DFT results

[DFT (PBEsol)] SrAu5Al2As [Pmma]: cell volume = 346.5 Å³, number of atoms in the cell = 18, volume per atom = 19.25 Å³
[r2SCAN meta-GGA] ZrVSb [I4/mmm]: cell volume (12 atoms) = 234.1 Å³
[r²SCAN+rVV10] CeMgPd [P-62m]: cell volume = 206.4 Å³, number of formula units Z = 3
[DFT (PBEsol)] Ca4SeTe3 [Cmmm]: cell volume = 476.1 Å³, number of formula units Z = 2, volume per atom = 29.76 Å³
[DFT (PBEsol)] Hf2V2C3 [C2/m]: cell volume = 165.8 Å³, number of atoms in the cell = 14, volume per atom = 11.84 Å³
[r2SCAN meta-GGA] Y3Ni2Au3 [P-62m]: cell volume (8 atoms) = 159.4 Å³, volume per atom = 19.92 Å³
[r2SCAN meta-GGA] NaTbO2 [I41/amd]: cell volume (Z = 4) = 219.4 Å³, volume per atom = 13.71 Å³
[DFT (PBEsol)] Ti4RhPd [P4/mmm]: cell volume (Z = 1) = 91.21 Å³, volume per atom = 15.20 Å³
[r²SCAN+rVV10] 1T-SnSe2: cell volume (3 atoms) = 79.18 Å³, volume per atom = 26.39 Å³
[DFT (PBEsol)] Ba2Ca2As2O [I4/mmm]: cell volume = 366.0 Å³, number of atoms in the cell = 14, volume per atom = 26.14 Å³
[r²SCAN+rVV10] Sr2HfSe4 [Pbam]: cell volume = 390.3 Å³, number of formula units Z = 2
[HISS] Ti3Ni2In [P4/mmm]: cell volume (6 atoms) = 90.72 Å³
[rVV10] HfSn3S7Se [P3m1]: cell volume (Z = 1) = 286.0 Å³, volume per atom = 23.83 Å³
[DFT (PBEsol)] Mg2SSe [P-4m2]: cell volume (4 atoms) = 98.66 Å³, volume per atom = 24.66 Å³
[MACE-MPA-0 (machine-learned potential)] YLuSbBi [R3m]: cell volume (hexagonal axes, 12 atoms) = 360.4 Å³
[r²SCAN+rVV10] LiInSe2 [R-3m]: cell volume (hexagonal axes, 12 atoms) = 256.3 Å³
[DFT (PBEsol)] CaRuO3 [Pnma]: cell volume (20 atoms) = 221.8 Å³
[r2SCAN meta-GGA] ZrGe5As8 [I-4]: cell volume = 628.4 Å³, number of atoms in the cell = 28
[r²SCAN+U] Rb2FeI3Br [P2]: cell volume (Z = 2) = 737.7 Å³
[HSE06 hybrid DFT] CsAuSe [Cmcm]: cell volume (Z = 4) = 460.9 Å³
[r²SCAN+rVV10] Al2TaO4(PO4) [P2221]: cell volume = 391.0 Å³, number of formula units Z = 2, volume per atom = 16.29 Å³
[HSE06 hybrid DFT] BaBi2O6 [P-31m]: cell volume = 155.9 Å³, number of atoms in the cell = 9
[rev-vdW-DF2] Zn2SnGeS6 [R3]: cell volume (hexagonal axes) = 611.4 Å³, number of atoms in the cell = 30, volume per atom = 20.38 Å³
[r2SCAN meta-GGA] HfFe4Au [F-43m]: cell volume (24 atoms) = 334.8 Å³, volume per atom = 13.95 Å³